HfOs in Pm-3m, holes | HSE06 + SOC | largest ratio of power factor to scattering time at 300 K: 1.5 ×10¹⁰ W/(m K² s) | largest ratio of power factor to scattering time at 600 K: 5.4 ×10¹⁰ W/(m K² s) | largest ratio of power factor to scattering time at 900 K: 12 ×10¹⁰ W/(m K² s)